AgGa5Se4S4 [P-42m] by r2SCAN -> distance to the next valence band 0.00 eV
LaMg2Sb2 [P-3m1] by r2SCAN+rVV10 -> resistivity times mean free path along worst axis 247 ×10⁻¹⁶ Ω m²
UICl2 [Cmcm] by r2SCAN+rVV10 -> sizes of spin moments (with spin-orbit coupling, U) 2.64 μB, net spin moment (with spin-orbit coupling) 2.90 μB per formula unit
hexagonal Hf(0001)/cubic InP(111)B stack by r2SCAN+rVV10 (remark: this method failed a lab check: work of separation) -> work of separation 3.44 J/m²
W2IrRh3Al2 [Cmcm] by HSE06 (remark: doubtful: it includes the strain energy of another functional's geometry) -> energy relative to the I4mm order -0.932 meV/atom
La6Sb3Te2Se [C2/m] by r2SCAN+rVV10 -> calculated band gap 0.0 eV
Ti2NiSi2 [P4/mbm], on the lattice of Ti2IrSi2 by r2SCAN -> mean distance to the nearest neighbour 2.450 Å, mean distance from the Ni site to its 4 nearest neighbours 2.365 Å
TmPd5As [P4/mmm] by r2SCAN -> volume 17 Å³ per atom
glassy Ge40As17Se43 (at.%) by r2SCAN+rVV10 (remark: a learned potential made the glass) -> mean Born charge (As) -0.27 e, mean Born charge (Ge) 1.97 e, mean Born charge (Se) -1.76 e
beta-CuCNS [P6_3mc] by r2SCAN (remark: doubtful: two programs disagree under PBEsol) -> lowest optical phonon at the zone centre (negative if imaginary) 26.52 cm⁻¹
Ni3VO4(AsO4) [C2/m] by r2SCAN+U -> bulk modulus 147 GPa
Th2Te3O11 [P2_1/c] by r2SCAN+SOC -> valence spin splitting 0.00 meV, valence spin splitting coefficient α 0.00 eV Å, conduction spin splitting 0.00 meV, conduction spin splitting coefficient α 0.00 eV Å
CuIn2PSe2 [I-4m2] by r2SCAN+rVV10 -> elastic constant (C11) 111 GPa, elastic constant (C12) 34.5 GPa, elastic constant (C13) 55.6 GPa, elastic constant (C33) 86.1 GPa, elastic constant (C44) 35.6 GPa, elastic constant (C66) 15.8 GPa
Mg2Zn3S4Se [R3m] by r2SCAN -> calculated band gap 2.4 eV
Nb4InB2S [P-6m2] by r2SCAN -> volume 15 Å³ per atom
MgZr2O5 [Cmcm], CB electrons by r2SCAN+SOC -> Seebeck coefficient at 600 K (doping 1e+18 per cm³) -682 μV/K, Seebeck coefficient at 600 K (doping 1e+19 per cm³) -484 μV/K, Seebeck coefficient at 600 K (doping 1e+20 per cm³) -288 μV/K, Seebeck coefficient at 600 K (doping 1e+21 per cm³) -115 μV/K